Simulation summary

According to r²SCAN, InBiO4 [P2/c] (-1.5% biaxial strain in the (001) plane) has a volume of 12.8 Å³ per atom. At the r²SCAN level, Zn6Ag5Mg [Immm] shows a states at the Fermi level per eV per atom of its element (Ag 4d) of 0.033 and a states at the Fermi level per eV per atom of its element (Zn 3d) of 0.004. At the r²SCAN level, IrRuScY [F-43m] shows a mean Bader basin volume (Y) of 13.2 Å³, a mean Bader basin volume (Sc) of 10.3 Å³, a mean Bader basin volume (Ru) of 22.5 Å³ and a mean Bader basin volume (Ir) of 26.1 Å³. At the r²SCAN level, InNi4Sr2Sb3 [P-4m2] shows a mean Bader charge (Sr) of 1.38 e, a mean Bader charge (Ni) of -0.39 e, a mean Bader charge (In) of 0.14 e and a mean Bader charge (Sb) of -0.44 e. At the GGA-PBEsol level, ThTe2 [P-62m] shows a shear modulus of 28 GPa and a Young's modulus of 76 GPa. According to r²SCAN, AlNb2TiB8 [P6/mmm] has an elastic constant (C11) of 628 GPa, an elastic constant (C12) of 83.0 GPa, an elastic constant (C13) of 110 GPa, an elastic constant (C33) of 426 GPa and an elastic constant (C44) of 138 GPa. At the r²SCAN+rVV10 level, Li2NaSbBr6 [R3] shows a hole mass (in the ab plane) of 2.2 m_e and a hole mass (along c) of 6.4 m_e. According to HSE, C10H8Cl2CuN2 [C2/c] has a sizes of the largest moments within atomic spheres (Cu) of 0.69 μB. According to GGA-PBEsol, a neutral missing zirconium atom (VZr) (site 2 of 2) in SnZr4C2Se [P-6m2] (32-atom supercell) (remark: doubtful) has a density of states within about 0.4 eV of the Fermi level of 0.287 states/eV per atom. According to r²SCAN, Fe13Si2 [P-1] has a shear modulus of 74.6 GPa, a Young's modulus of 195 GPa, a Poisson ratio of 0.31, a density of 7.51 g/cm³, a hydrostatic bulk modulus of 170 GPa and a universal anisotropy index of 1.5. According to DD-RSH-CAM with spin-orbit coupling, GeSiSe3 [C2/m] has a calculated band gap of 1.77 eV. At the r²SCAN level, Nb4Na2O11 [R-3c] shows a formation energy of -2.81 eV per atom. According to HSE, the hydrogen interstitial (H_i) in Ca4GeN4 [P2_1/c] has a transition level above valence band (+1/-1) of 1.77 eV and a transition level below conduction band (+1/-1) of 0.69 eV. At the HSE level, Ba2LaCu3O6 [P4/mmm] shows a calculated least direct gap of 2.71 eV. At the r²SCAN level, ZnAu2Ag [Immm] shows a resistivity times mean free path along worst axis of 9.98 ×10⁻¹⁶ Ω m². At the MS-B86bl level, TaTiIr10 [Pmmm] (-2% biaxial strain in the (001) plane) shows a density of states within about 0.4 eV of the Fermi level of 0.733 states/eV per atom.